DFT results

Sn2TiTe6 (space group C2/m) was studied in r2SCAN+D3(BJ) (remark: doubtful: it includes the strain energy of another functional's geometry), where its E_form equals -0.3 eV per atom. TaVO4 (space group Cmmm) was studied in r2SCAN+U, where its tantalum 5d occupation number per atom equals 2.3, its Ta 5d-band center vs. VBM (occupied states) equals -5.87 eV, its vanadium 3d occupation number per atom equals 3.0, its V 3d-band center vs. VBM (occupied states) equals -2.38 eV, its oxygen 2p occupation number per atom equals 4.9 and its O 2p-band center vs. VBM (occupied states) equals -4.47 eV.